DFT results

Task: estimate the SCAN result for alpha-Ta₅Si₃ (No. 140).
Answer: volume of the unit cell 497.9 Å³ and number of formula units Z 4

Q: What does PET-OMat-S (machine-learned potential) give for Pb1 Si6 Sn1 (No. 160)?
A: The unit cell volume (hexagonal axes, Z = 3) is 582.4 Å³ and the volume per atom is 24.27 Å³.

Q: What does r2SCAN meta-GGA give for Cr1 N4 Ti4 (No. 87)?
A: The cell volume is 184.2 Å³ and the number of atoms in the cell is 18.

Task: estimate the AM05 result for Mo1 N2 V1 (No. 194).
Answer: unit-cell volume 72.52 Å³ and number of atoms in the cell 8

Task: estimate the SOGGA result for Au2 Ba1 In2 (No. 139).
Answer: conventional cell volume (10 atoms) 250.0 Å³

Q: What does r2SCAN meta-GGA give for Ge3 K2 P1 S11 Sc12 (No. 40)?
A: The cell volume is 2477 Å³, the number of formula units Z is 4 and the volume per atom is 21.35 Å³.

Task: estimate the r2SCAN meta-GGA result for Ga4 Zr1 (No. 65).
Answer: cell volume (Z = 4) 343.8 Å³ and volume per atom 17.19 Å³

Task: estimate the r2SCAN meta-GGA result for Cu1 Mo2 Pt2 (No. 107).
Answer: unit cell volume 144.8 Å³ and number of atoms in the cell 10

Task: estimate the r2SCAN meta-GGA result for O6 Sn2 Ti1 Zr1 (No. 99).
Answer: unit cell volume (10 atoms) 136.6 Å³

Task: estimate the MACE-MPA-0 (machine-learned potential) result for GeO2 (Pa-3).
Answer: cell volume (12 atoms) 108.5 Å³ and volume per atom 9.040 Å³

Q: What does r2SCAN meta-GGA give for Co3 Nb1 Ru3 Ta1 (No. 99)?
A: The unit cell volume is 105.2 Å³ and the number of atoms in the cell is 8.

Q: What does BLYP give for Cs3Rb2CuSb2 (R-3m)?
A: The cell volume (hexagonal axes, Z = 3) is 1116 Å³ and the volume per atom is 46.52 Å³.

Task: estimate the r²SCAN+U+rVV10 result for Ni7 O8 (No. 225).
Answer: cell volume 565.8 Å³, number of atoms in the cell 60 and volume per atom 9.430 Å³

Task: estimate the DFT (PBEsol) result for antiperovskite Ca₃GeN.
Answer: volume of the unit cell (5 atoms) 107.5 Å³ and volume per atom 21.50 Å³

Q: What does DFT (PBEsol) give for N3 P5 Sn4 (No. 146)?
A: The unit cell volume (hexagonal axes, Z = 3) is 604.6 Å³.

Task: estimate the DFT (PBE) result for Ti2TaWCo8 (R3m).
Answer: unit cell volume (hexagonal axes) 441.0 Å³ and number of formula units Z 3